DFT results

compound, symmetry, method, result, observed
Al3RhY2, P63/mmc, r2SCAN, energy above the convex hull 0.0 meV/atom; crystal binding energy relative to isolated atoms 4.86 eV per atom; electronic DOS g(E_F) 0.54 per eV per atom; unenhanced Sommerfeld coefficient γ 7.62 mJ/(mol K²); mass per unit volume 5.21 g/cm3, -
AgSr, Pnma, r2SCAN, energy above the convex hull 0.0 meV/atom; crystal binding energy relative to isolated atoms 2.62 eV per atom; electronic DOS g(E_F) 0.57 per eV per atom; unenhanced Sommerfeld coefficient γ 2.66 mJ/(mol K²); mass per unit volume 5.14 g/cm3, "AgSr (orthorhombic, Pnma): density = 5.13 g/cm³ (X-ray diffraction)"
Sr2SnSi, Amm2, r2SCAN, energy above the convex hull 41 meV/atom; crystal binding energy relative to isolated atoms 3.51 eV per atom; electronic DOS g(E_F) 0.32 per eV per atom; unenhanced Sommerfeld coefficient γ 3.04 mJ/(mol K²); mass per unit volume 4.26 g/cm3; ΔE_f with SOC -0.631 eV per atom, -
CuIr5Zr6, Immm, r2SCAN, energy above the convex hull 96 meV/atom; crystal binding energy relative to isolated atoms 6.90 eV per atom; electronic DOS g(E_F) 0.83 per eV per atom; unenhanced Sommerfeld coefficient γ 23.4 mJ/(mol K²); mass per unit volume 12.28 g/cm3; ΔE_f with SOC -0.758 eV per atom, -
CoFe6, R-3, r2SCAN, energy above the convex hull 19 meV/atom; crystal binding energy relative to isolated atoms 4.73 eV per atom; electronic DOS g(E_F) 0.64 per eV per atom; unenhanced Sommerfeld coefficient γ 10.50 mJ/(mol K²); mass per unit volume 8.08 g/cm3, -
AgPtMgSr, R3m, r2SCAN, energy above the convex hull 72 meV/atom; crystal binding energy relative to isolated atoms 3.58 eV per atom; electronic DOS g(E_F) 0.32 per eV per atom; unenhanced Sommerfeld coefficient γ 3.04 mJ/(mol K²); mass per unit volume 7.14 g/cm3; ΔE_f with SOC -0.542 eV per atom, -
Eu2CoB2O6, C2/m, r2SCAN+U, energy above the convex hull 82 meV/atom; electronic DOS g(E_F) 0.35 per eV per atom; unenhanced Sommerfeld coefficient γ 9.1 mJ/(mol K²); mass per unit volume 6.41 g/cm3, -
IrLa2Ca2, P4/mmm, r2SCAN, energy above the convex hull 33 meV/atom; crystal binding energy relative to isolated atoms 4.21 eV per atom; electronic DOS g(E_F) 0.74 per eV per atom; unenhanced Sommerfeld coefficient γ 8.70 mJ/(mol K²); mass per unit volume 4.93 g/cm3; ΔE_f with SOC -0.359 eV per atom, -
TiMnLi2Se4, P2/m, r2SCAN, energy above the convex hull 17 meV/atom; crystal binding energy relative to isolated atoms 3.89 eV per atom; electronic DOS g(E_F) 0.15 per eV per atom; unenhanced Sommerfeld coefficient γ 2.88 mJ/(mol K²); mass per unit volume 4.66 g/cm3, -
RhMn2Ge, F-43m, r2SCAN, energy above the convex hull 72 meV/atom; crystal binding energy relative to isolated atoms 4.29 eV per atom; electronic DOS g(E_F) 0.41 per eV per atom; unenhanced Sommerfeld coefficient γ 3.88 mJ/(mol K²); mass per unit volume 8.48 g/cm3, -
ScPd2Ba3O9, P-3m1, r2SCAN, energy above the convex hull 59 meV/atom; crystal binding energy relative to isolated atoms 5.03 eV per atom; electronic DOS g(E_F) 0.54 per eV per atom; unenhanced Sommerfeld coefficient γ 19.2 mJ/(mol K²); mass per unit volume 6.73 g/cm3, -
Ag4Au7Al, P-3m1, r2SCAN, energy above the convex hull 53 meV/atom; crystal binding energy relative to isolated atoms 3.34 eV per atom; electronic DOS g(E_F) 0.27 per eV per atom; unenhanced Sommerfeld coefficient γ 7.7 mJ/(mol K²); mass per unit volume 14.73 g/cm3; ΔE_f with SOC -0.087 eV per atom, -